First-principles data

Crystal; Symmetry; Case; Functional; Result; expt.
CeP5; P21/m; -; r2SCAN meta-GGA; "density 3.85 g/cc; energy relative to competing phases -15 meV per atom; cohesion energy 4.14 eV/atom"; -
Li2MgCdBi2; P-4m2; -; HSE06 hybrid DFT; calculated min. direct gap 0.35 eV; -
hexagonal TaZrN2; P-6m2; -; r2SCAN meta-GGA; "C13 160.6 GPa; C33 592.5 GPa; C44 140.8 GPa; isotropically averaged Drude plasma energy 4.414 eV; ħω_p,ab 3.588 eV; ħω_p,c 5.719 eV"; -
trigonal CuSb2GaSe5; P3m1; sheet, layer count 2; PBE+D3(BJ); cleavage energy Ecl 0.44 J/m^2; -
cubic cesium tin iodide; -; -; HSE06 hybrid DFT; calculated min. direct gap 0.66 eV; -
KVH3; Pm-3m; -; GGA-PBE; "density 2.62 g/cc; energy relative to competing phases 162 meV per atom; cohesion energy 2.66 eV/atom"; -
monoclinic Cu7Cs3Se6; Cm; NM calculation; r²SCAN+rVV10; "density 5.91 g/cc; cohesion energy 3.56 eV/atom; electronic DOS g(EF) 0.433 per eV per atom"; -
Na4P2S6; C2/m; -; r²SCAN+rVV10; formation energy -1.01 eV/atom; -
SrAuBi; P63mc; -; r²SCAN+rVV10; "density 9.37 g/cc; energy relative to competing phases -67 meV per atom; cohesion energy 3.60 eV/atom; electronic DOS g(EF) 0.03 per eV per atom"; -
YNiAl; P-62m; (10-10) surface, 6.0 Å film; WC; work function Φ 2.44 eV; -
trigonal Zn2CaN2; P-3m1; -; GGA-PBE; electron effective mass m* 0.10 mₑ; -
trigonal Sn2AuRb3O3; P-3m1; -; r2SCAN meta-GGA; high-frequency dielectric constant ε∞ (r2SCAN) 4.58; -
tetragonal Pd2LuCa; P4/mmm; -; r²SCAN, for the best-conducting or the mean polarisation; lowest plasmon energy for the most conductive or the average polarisation 10.28 eV; -
TaIr; Cmcm; -; GGA-PBE; "density 18.62 g/cc; energy relative to competing phases 16 meV per atom; cohesion energy 8.32 eV/atom; electronic DOS g(EF) 0.58 per eV per atom"; -
tetragonal YOI (yttrium oxyiodide); P4/nmm; (001) facet; r²SCAN+rVV10; "surface ionization potential (semilocal DFT) 6.48 eV; E_vac − E_CBM (semilocal DFT) 2.67 eV"; -
cubic cadmium telluride; -; -0.5% (110) biaxial strain; GGA-PBEsol; "density 5.831 g/cc; average nearest-neighbor distance ⟨dNN⟩ 2.809 angstrom; min. Cd–1NN distance 2.809 angstrom; longest center-to-vertex distance in the Cd coordination polyhedron 2.812 angstrom; perpendicular strain ε⊥ along the (110) normal 0.470 %"; unstrained CdTe (zincblende, F-43m): density 5.87 g/cm³
rhombohedral CaSr2Br6; R-3; -; DD-r²SCANH with spin-orbit coupling; minimum direct energy gap less the fundamental gap with the dielectric-dependent hybrid DD-r²SCANH 0.00 eV; -
perovskite KMgF3; Pm-3m; +0.8% biaxial strain in the (001) plane; GW (G0W0 from PBE); calculated minimum direct band gap 11.62 eV; -
tetragonal CaSrF4; P4/nmm; -; r2SCAN meta-GGA; magnetic moment 0.00 μB/atom; -
orthorhombic TcZrY2; Pnma; -; PBEsol, at 300 K with vibrations; V(300 K) from PBEsol including phonons 24.52 Å³/atom; -
TaO(AsO4); P212121; -; r2SCAN meta-GGA; cell volume per atom 15.2 Å³/atom; -
rhombohedral Pb3CaI8; R-3m; -; r²SCAN+rVV10; magnetic moment 0.00 μB/atom; -
tetragonal PtMg5Y; P4/mmm; -; GGA-PBEsol; "density 4.29 g/cc; electronic DOS g(EF) 0.66 per eV per atom"; -
rhombohedral CrAl3O6; R-3; -; GGA-PBE; bulk modulus K 225 GPa; -